Compound & Symmetry & Method & Result \\
\hline
MgAs & F4̄3m & r2SCAN+rVV10 & unit cell volume (8 atoms) 217.6 Å³; volume per atom 27.20 Å³ \\
Ta₃NbRu₄ & I4/mmm & r2SCAN & unit cell volume 252.5 Å³; number of formula units Z 2; volume per atom 15.78 Å³ \\
Ti₃VCo₄ & P4/mmm & PET-OMat-S (machine-learned potential) & volume of the unit cell 103.8 Å³; number of atoms in the cell 8 \\
MgHgCd2Se4 & I-42m & r2SCAN+rVV10 & conventional cell volume (16 atoms) 446.4 Å³ \\
Sn2Se3Te & Pm & r2SCAN+D3(BJ) & conventional cell volume 167.6 Å³; number of formula units Z 1 \\
Cs₂Ag₂ZnHgSe₄ & C222 & AM05 & unit-cell volume 547.4 Å³; number of formula units Z 2 \\
AlBNSb & Cm & PBEsol & cell volume V (Z = 4) 249.7 Å³ \\
Sr₂CuS₃ & Immm & r2SCAN+SOC & cell volume 283.5 Å³; number of formula units Z 2 \\
ScNi & Cmcm & r2SCAN & cell volume 130.5 Å³; number of atoms in the cell 8 \\
SiC & Pm & PET-OMat-S (machine-learned potential) & cell volume (12 atoms) 132.6 Å³; volume per atom 11.05 Å³ \\
Pt2SeSO8 & Amm2 & r2SCAN & unit cell volume 284.9 Å³; number of atoms in the cell 24 \\
LiZn₅Ni₂₄O₃₀ & C2/m & r2SCAN+U & unit-cell volume (Z = 2) 1104 Å³; volume per atom 9.200 Å³ \\
Ti₂Al₃ & P4/m & MS-B86bl & volume of the conventional unit cell 161.7 Å³; number of atoms in the cell 10 \\
Li₃LaBi₂ & P3̄m1 & r2SCAN+rVV10 & unit-cell volume (6 atoms) 145.4 Å³; volume per atom 24.24 Å³ \\
VPd & P2/m & r2SCAN & cell volume V 27.74 Å³; number of formula units Z 1; volume per atom 13.87 Å³ \\
Sc₃NiGa₂Al₃ & P6̄2m & r2SCAN & unit cell volume 153.0 Å³; number of atoms in the cell 9 \\